First-principles data

HSE06 gives the O(i)-O(i) associate in o-HfO2 in Pca21, orthorhombic a binding energy (isolated defects minus complex) for neutral pair from neutral constituents of 0.17 eV.
r²SCAN gives the Sc(Al)-S(N) associate in AlN a binding energy (isolated defects minus complex) for S(N)^{•} + Sc(Al)^{×} -> (S(N)–Sc(Al))^{•} of 0.03 eV and a binding energy (isolated defects minus complex) for S(N)^{×} + Sc(Al)^{×} -> (S(N)–Sc(Al))^{×} of 0.37 eV.
HSE06 predicts that the H(i)-La(Al) associate in alpha-Al2O3 has a binding energy (isolated defects minus complex) for Fermi level in the middle of the gap of 0.46 eV, a binding energy (isolated defects minus complex) for Fermi level at the conduction band minimum of 0.15 eV and a binding energy (isolated defects minus complex) for neutral pair from neutral constituents of 0.03 eV.
HSE06 gives the H(i)-Vac(Hf) associate in ordered Hf0.5Zr0.5O2 in Pc, monoclinic (an ordered alloy) (remark: v_Hf–H_i(-5) may not be converged; v_Hf can rearrange into a lower defect) a binding energy (isolated defects minus complex) for Vac(Hf)′′′′ + H(i)′ -> (Vac(Hf)–H(i))′′′′′ of 0.18 eV.
r²SCAN predicts that the Vac(Mo)-Vac(Mo) associate in 2H-MoS2 (remark: v_Mo–v_Mo(-1) can rearrange into a lower defect; v_Mo–v_Mo can rearrange into a lower defect; the host may rearrange around v_Mo–v_Mo(-1)) has a binding energy (isolated defects minus complex) for Vac(Mo)′ + Vac(Mo)^{×} -> (Vac(Mo)–Vac(Mo))′ of 2.57 eV.
HSE06 gives the Vac(O)-Vac(In) associate in cubic In2O3 (remark: the host may rearrange around v_In–v_O(+2)) a binding energy (isolated defects minus complex) for Fermi level in the middle of the gap of 1.33 eV.
PBE0 predicts that the Mg(Si)-Hf(Si) associate in beta-Si3N4 in P63/m, hexagonal has a binding energy (isolated defects minus complex) for Hf(Si)^{×} + Mg(Si)^{×} -> (Hf(Si)–Mg(Si))^{×} of 0.48 eV, a binding energy (isolated defects minus complex) for Hf(Si)^{×} + Mg(Si)′ -> (Hf(Si)–Mg(Si))′ of 0.20 eV and a binding energy (isolated defects minus complex) for Hf(Si)^{×} + Mg(Si)′′ -> (Hf(Si)–Mg(Si))′′ of 0.05 eV.
HSE06 gives the H(i)-N(As) associate in GaAs (remark: the host may rearrange around N_As–H_i(-1)) a binding energy (isolated defects minus complex) for Fermi level at the conduction band minimum of 1.06 eV.